At the GGA-PBEsol level, Pb5Cd2Se2Te5 (space group R3m, #160) (remark: doubtful: the gap is so narrow that the bands may be inverted) shows an electron effective mass m* of 0.14 m_0.
At the r2SCAN meta-GGA level, SrBi2O3(TeO3) (space group R3, #146) shows an electron effective mass m* of 1.20 m_0.
According to MS1, Rb2ZrBr3Cl3 (space group Fmm2, #42) (remark: doubtful) has an electron effective mass m* of 2.03 m_0.
According to r2SCAN+U, Ba3FeO4 (space group R-3c, #167) has an electron effective mass m* of 1.10 m_0.
According to r2SCAN meta-GGA, Cs2IrAgH6 (space group P-3m1, #164) has an electron effective mass m* of 0.99 m_0.
At the r2SCAN+rVV10 level, CsCa2Cl5 (space group Immm) shows an electron effective mass m* of 0.78 m_0.
At the r2SCAN+U level, SrFeRuO6 (space group P312, #149) shows an electron effective mass m* of 7.00 m_0.
According to r2SCAN meta-GGA, Mg5P8 (space group C2/m, #12) has an electron effective mass m* of 0.30 m_0.